Computed values

Calculations on CaHf2TiN4 in Imma with DFT-r2SCAN yield a worst-axis ρ_0λ of 18.4 ×10⁻¹⁶ Ω m².

With r2SCAN and r2SCAN+rVV10, we obtain for Ba2AlSbSe5 in Cmc21 an ε_∞ of 7.06, an ε_ion of 69.9, an index of refraction of 2.66, a birefringence Δn of 0.321, a reflectance in the transparent region below the gap of 0.205 and an α_el of 41.9 Å³ per formula unit.

Calculations on Mg6PdIn2 in P-62m with DFT-r2SCAN (remark: metallic, and in good metals electrons carry most of the heat) yield a K/μ of 2.05, a P-wave velocity V_P of 4.43 km/s, a shear-wave speed c_s of 2.41 km/s, a mean sound velocity v_m of 2.68 km/s, a θ_Debye of 289 K and a minimum lattice thermal conductivity κ_min of 0.67 W/m·K.

With DFT-r2SCAN, we obtain for non-crystalline Sn–Ga–In–O (19.5 at.% Sn, 10.8 at.% Ga, 5.8 at.% In and 63.9 at.% O) (remark: a learned potential made the glass) a static dielectric constant ε_0 of 13.950.

With r2SCAN with HSE06 band edges, we obtain for a LaZn₅ contact on Si(001) (remark: this method failed its lab check) an electron Schottky barrier of 0.35 eV and a hole Schottky barrier of 0.77 eV.

With DFT (LDA), we obtain for Co3Si in P63/mmc (+1% biaxial strain in the (10-10) plane) an average DOS within approximately ±0.2 eV of the Fermi level of 1.116 states/eV per atom, an energy difference ΔE with respect to the unstrained lattice of 3.174 meV/atom and a mean in-plane stress σ_∥ (positive = tensile) of 5.423 GPa.

Calculations on BaBi₃ in Pm3̄m with r2SCAN+rVV10 yield an absorption cross section per unit volume of a small sphere in water from 400 to 700 nm of 19 μm²/μm³ and an absorption cross section per unit volume of a small sphere in water from 700 to 1350 nm of 2.9 μm²/μm³.

With DFT-r2SCAN, we obtain for AgF₈Fr₂ in I4/mmm a shortest F–F distance of 1.44 angstrom, a minimum Ag–F interatomic distance of 1.92 angstrom and a minimum Fr–F interatomic distance of 3.28 angstrom.

With DFT-HSE06, we obtain for YbPd2Pt in P4/mmm (-0.8% biaxial strain in the (001) plane) (remark: doubtful: the average over energy may be far from the value at the Fermi level itself, and can even change the other way) an average DOS within approximately ±0.2 eV of the Fermi level of 1.078 states/eV per atom.

With r2SCAN shifted to the HSE06 gap, we obtain for O₄SnTe in Pnc2 a n_a(589 nm) of 2.39, a refractive index n_b at 589 nm of 2.40 and an index of refraction along c at a wavelength of 589 nm of 2.18.

With DFT-r2SCAN, we obtain for Ag₃PdSr₂Zn₄ in P4̄m2 a calculated VBM–CBM gap of 0.00 eV.

Calculations on GaPSSe3 in P1 with DFT-PBEsol yield a lowest zone-center optical phonon frequency (negative if imaginary) of 53.11 cm-1, a mean high-frequency relative permittivity of 7.436 and a polarization-averaged long-wavelength refractive index of 2.727.

With HSE12s, we obtain for a (0 1 0)-oriented surface of AuZn₅ in P2₁/m (8.0 Å thick film) an average DOS within approximately ±0.2 eV of the Fermi level of 0.236 states/eV per atom.

With r2SCAN+U+rVV10, we obtain for Ba₈CdMgMo₂O₂₄Ru₂Sc₂ in Pmm2 a magnetic moment per atom of 0.00 μB per atom.

Calculations on Lu₂S₄Sr in Pnma with DFT-r2SCAN yield an electron band mass of 0.48 mₑ.

Calculations on the (110) surface of YNiZn11 in C2/m with RPBE (remark: relaxed again to a volume 8% larger than its try's) yield a nitrogen adsorption energy calculated with the RPBE functional of 0.02 eV.

With r2SCAN+rVV10, we obtain for a (3 1 1)-oriented surface of CdF₆Mg₂ in Pbcn a surface IP of 8.51 eV.

Calculations on Co₂Sc₂Ti₃ in C2/m with DFT-r2SCAN yield an E_form of -0.13 eV per atom.

With DFT-r2SCAN, we obtain for the (001) surface of Ca2ZnAsN in P21/m (ending in Ca over As) a filled surface-state level above E_v of 0.13 eV, an empty surface state depth below E_C of 0.19 eV and a half the trace of the surface stress tensor (tensile positive) of 0.1 N/m.

Calculations on AuCsO₂ in Cmcm with DFT-PBEsol yield a mean high-frequency relative permittivity of 3.542 and a polarization-averaged long-wavelength refractive index of 1.882.

With r2SCAN+D3(BJ), we obtain for Ti3Se2S4 in C2/m (at 4 GPa) a lattice parameter a of 5.875 angstrom, a cell length b of 10.18 angstrom, a cell parameter along the c axis of 5.543 angstrom, a density ρ of 4.308 g/cm³, an average nearest-neighbor distance of 2.413 angstrom and a smallest first-neighbour distance of selenium of 2.502 angstrom.

Calculations on interstitial O in ErPO4 in I41/amd with DD-RSH-CAM (remark: 4f levels left out) yield a donor level (+/0) above E_v of 2.34 eV, a donor level (+/0) below E_c of 7.78 eV, an acceptor level (0/−) above E_v of 5.51 eV, an acceptor level (0/−) below E_c of 4.61 eV, a double acceptor level (−/2−) above E_v of 5.81 eV and a double acceptor level (−/2−) below E_c of 4.31 eV.

Calculations on Ba₃C₃CoN₃ in P6₃/m with DFT-r2SCAN yield a bulk modulus B of 56 GPa.

With DFT-HSE06, we obtain for Al₂GaP₃ in Cc (-2% [100] uniaxial strain) a volume of 20.2 A^3/atom.

Calculations on Ag₇GaSn₂Zn₂ in Cmmm with DFT-r2SCAN yield an electric field gradient V_zz at Zn of 1.62 ×10²¹ V/m², an EFG asymmetry parameter η at the Zn site of 0.84, an abs(C_Q) for Zn of 4.79 MHz, a highest Zn NQR frequency of 1.30 MHz, an electric field gradient V_zz at Ga of -1.26 ×10²¹ V/m² and an EFG asymmetry parameter η at the Ga site of 0.16.

With HSE06+D3, we obtain for At₂Ca₃I₄ in P1̄ a max. Γ phonon freq. (computed cell) of 200.5 cm-1 and a ΔE_mix vs. P3̄m1 CaAt₂ and P3̄m1 CaI₂ of 0.888 meV/atom.

Calculations on IrPdPt₂Si₄ in Pm with DFT-r2SCAN yield a volume of 14.8 A^3/atom.

Calculations on beta-N₄Si₃ in P6₃/m (-1% [0001] uniaxial strain) with HSE06+BSE yield an E_B of the lowest-lying direct exciton of 0.491 eV and a 589 nm refractive index with excitonic contributions included of 2.087. Experimentally, unstrained N4Si3 (β, P63/m) has a refractive index of 2.02 (single crystal, at 589 nm, in the basal plane, immersion). Experimentally, unstrained N4Si3 (γ, spinel, Fd-3m) has an exciton binding energy of 0.65 eV (approximate).

Calculations on Ga₃NPSb in P3m1 (at 4 gigapascals) with DFT-r2SCAN yield a lowest zone-center optical phonon frequency (negative if imaginary) of 45.66 cm-1.

Calculations on monoclinic benzene (C₆H₆) in P2₁/c (at 1 gigapascals) with PET-OMAD-S+D3(BJ) (machine-learned potential) yield a lowest zone-center optical phonon frequency (negative if imaginary) of 53.68 cm-1.

With r2SCAN with spin–orbit coupling, we obtain for mobile holes (h⁺) in HfPt₄Sb₄Zr₂ in I4̄2m (remark: The undoped crystal's own electrons and holes change the coefficient by 10 μV/K or more up to 10¹⁸ per cm³ at 900 K, and the second set's often at heavier doping and lower temperature too. Those values hang on the gap, and on giving electrons and holes the same relaxation time. HSE06 gives these bands a gap of 1.15 eV) a maximum PF/τ at 300 K of 14 ×10¹⁰ W/(m K² s), a maximum PF/τ at 600 K of 34 ×10¹⁰ W/(m K² s) and a maximum PF/τ at 900 K of 47 ×10¹⁰ W/(m K² s).

With r2SCAN+rVV10, we obtain for LaS₄SiTl in P2₁ an electric field gradient V_zz at Tl of 6.20 ×10²¹ V/m², an EFG asymmetry parameter η at the Tl site of 0.44, an electric field gradient V_zz at La of 7.47 ×10²¹ V/m², an EFG asymmetry parameter η at the La site of 0.97, an abs(C_Q) for La of 37.2 MHz and a highest La NQR frequency of 7.17 MHz.